DFT results

crystal, space group, method, result
AuAg2AsTe4, P2/m, r²SCAN+rVV10, electron occupation of the 4d subshell per silver atom 9.8; occupied Ag 4d band centre relative to E_F -4.51 eV; electron occupation of the 5d subshell per gold atom 9.6; occupied Au 5d band centre relative to E_F -4.77 eV; electron occupation of the 4s subshell per arsenic atom 1.9; occupied As 4s band centre relative to E_F -10.78 eV
Ba2Zn2Ga, C2/m, r²SCAN, electron occupation of the 5p subshell per barium atom 6.0; occupied Ba 5p band centre relative to E_F -14.05 eV; electron occupation of the 3d subshell per zinc atom 10; occupied Zn 3d band centre relative to E_F -7.20 eV; electron occupation of the 4s subshell per gallium atom 1.7; occupied Ga 4s band centre relative to E_F -5.72 eV
GaNaSiO4, P63, r²SCAN, electron occupation of the 2p subshell per oxygen atom 5.1; occupied O 2p band center relative to the valence band maximum -2.06 eV
IrGd2LiO6, P21/c, r²SCAN, electron occupation of the 2p subshell per oxygen atom 4.9; occupied O 2p band centre relative to E_F -3.67 eV
Ga2InCu2, P63/mmc, r²SCAN, electron occupation of the 4s subshell per gallium atom 1.2; occupied Ga 4s band centre relative to E_F -6.11 eV; electron occupation of the 4p subshell per gallium atom 2.2; occupied Ga 4p band centre relative to E_F -3.45 eV
Re2MgSr3N6, P-3m1, r²SCAN, electron occupation of the 5d subshell per rhenium atom 4.7; occupied Re 5d band center relative to the valence band maximum -3.99 eV; electron occupation of the 2p subshell per nitrogen atom 4.3; occupied N 2p band center relative to the valence band maximum -3.15 eV
InBaF6, P2/c, r²SCAN, electron occupation of the 5p subshell per barium atom 5.9; occupied Ba 5p band center relative to the valence band maximum -8.18 eV; electron occupation of the 5s subshell per indium atom 0.4; occupied In 5s band center relative to the valence band maximum -3.75 eV; electron occupation of the 5p subshell per indium atom 0.5; occupied In 5p band center relative to the valence band maximum -2.20 eV
NiCuTe3, Cmc21, r²SCAN, electron occupation of the 3d subshell per copper atom 9.7; occupied Cu 3d band centre relative to E_F -3.10 eV; electron occupation of the 3d subshell per nickel atom 8.8; occupied Ni 3d band centre relative to E_F -2.48 eV; electron occupation of the 5s subshell per tellurium atom 1.9; occupied Te 5s band centre relative to E_F -11.94 eV
RuMg4, I4/m, r²SCAN, electron occupation of the 4d subshell per ruthenium atom 8.2; occupied Ru 4d band centre relative to E_F -1.39 eV
BiBaO2Cl, Cmcm, r²SCAN, electron occupation of the 5p subshell per barium atom 5.9; occupied Ba 5p band center relative to the valence band maximum -10.85 eV; electron occupation of the 6s subshell per bismuth atom 1.6; occupied Bi 6s band center relative to the valence band maximum -8.18 eV; electron occupation of the 6p subshell per bismuth atom 1.5; occupied Bi 6p band center relative to the valence band maximum -2.92 eV
PtNi2, C2/m, r²SCAN, electron occupation of the 3d subshell per nickel atom 8.8; occupied Ni 3d band centre relative to E_F -2.19 eV; electron occupation of the 5d subshell per platinum atom 9.0; occupied Pt 5d band centre relative to E_F -3.94 eV
ReThI, R-3m, r²SCAN+rVV10, electron occupation of the 6d subshell per thorium atom 2.7; occupied Th 6d band centre relative to E_F -2.92 eV; electron occupation of the 5f subshell per thorium atom 0.5; occupied Th 5f band centre relative to E_F -2.24 eV; electron occupation of the 5d subshell per rhenium atom 5.9; occupied Re 5d band centre relative to E_F -2.90 eV
GaCu3La2, Imm2, r²SCAN, electron occupation of the 4s subshell per gallium atom 1.3; occupied Ga 4s band centre relative to E_F -6.32 eV; electron occupation of the 4p subshell per gallium atom 2.4; occupied Ga 4p band centre relative to E_F -1.91 eV
Er2Te4O11, C2/c, r²SCAN, electron occupation of the 5d subshell per erbium atom 1.2; occupied Er 5d band center relative to the valence band maximum -3.41 eV; electron occupation of the 5s subshell per tellurium atom 1.3; occupied Te 5s band center relative to the valence band maximum -8.10 eV; electron occupation of the 5p subshell per tellurium atom 1.9; occupied Te 5p band center relative to the valence band maximum -4.33 eV
La6Pt2Se3S, C2/m, r²SCAN+rVV10, electron occupation of the 4p subshell per selenium atom 4.5; occupied Se 4p band centre relative to E_F -4.04 eV; electron occupation of the 3p subshell per sulfur atom 4.6; occupied S 3p band centre relative to E_F -4.46 eV
Y6TaO12, R-3, r²SCAN, electron occupation of the 4d subshell per yttrium atom 1.2; occupied Y 4d band center relative to the valence band maximum -2.24 eV; electron occupation of the 5d subshell per tantalum atom 2.3; occupied Ta 5d band center relative to the valence band maximum -3.45 eV; electron occupation of the 2p subshell per oxygen atom 4.9; occupied O 2p band center relative to the valence band maximum -1.71 eV
ZnRhNi2Sc4, R-3m, r²SCAN, electron occupation of the 3d subshell per zinc atom 9.9; occupied Zn 3d band centre relative to E_F -7.49 eV
Al3CuPd2La3, P-62m, r²SCAN, electron occupation of the 3d subshell per copper atom 9.7; occupied Cu 3d band centre relative to E_F -3.40 eV; electron occupation of the 3p subshell per aluminum atom 2.2; occupied Al 3p band centre relative to E_F -2.27 eV
BaPtGe3, I4mm, r²SCAN, electron occupation of the 4p subshell per germanium atom 2.9; occupied Ge 4p band centre relative to E_F -3.31 eV
Zn5Sc6Ge, Cmmm, r²SCAN, electron occupation of the 4p subshell per germanium atom 3.6; occupied Ge 4p band centre relative to E_F -2.79 eV
VInTl2Cl6, P-1, r²SCAN+U+rVV10, electron occupation of the 3d subshell per vanadium atom 3.4; occupied V 3d band center relative to the valence band maximum -2.17 eV; electron occupation of the 3p subshell per chlorine atom 5.4; occupied Cl 3p band center relative to the valence band maximum -2.82 eV
AuAg3I8, C2/m, r²SCAN+rVV10, electron occupation of the 4d subshell per silver atom 9.8; occupied Ag 4d band centre relative to E_F -3.70 eV; electron occupation of the 5d subshell per gold atom 9.4; occupied Au 5d band centre relative to E_F -4.58 eV; electron occupation of the 5p subshell per iodine atom 5.3; occupied I 5p band centre relative to E_F -2.41 eV
SnBa3O4, Pmn21, r²SCAN, electron occupation of the 2p subshell per oxygen atom 5.2; occupied O 2p band center relative to the valence band maximum -2.33 eV
Ba3Au2In9, Immm, r²SCAN, electron occupation of the 5p subshell per indium atom 2.3; occupied In 5p band centre relative to E_F -2.65 eV